r²SCAN run on ScHf₅N₃ in C2/m finished: elastic constant (C46) = 54.5 GPa
r²SCAN run on Zr4NiRu3 in Pmmm (remark: metallic, and in good metals electrons carry most of the heat) finished: bulk over shear modulus = 2.42, longitudinal sound speed = 5.57 km/s, transverse sound speed = 2.88 km/s, mean sound speed = 3.22 km/s, Debye temperature = 372 K, minimum lattice thermal conductivity = 0.95 W/(m K)
r²SCAN run on Nb4Ir5In in P4/mmm finished: interband ε2 (0.5 eV) = 57, interband ε2 (0.75 eV) = 31, interband ε2 (1 eV) = 17, interband ε2 (1.25 eV) = 17, interband ε2 (1.5 eV) = 17, interband ε2 (2 eV) = 25
r²SCAN run on Y₃Pd₃In₂Sn in Amm2 finished: states at the Fermi level = 0.52 per eV per atom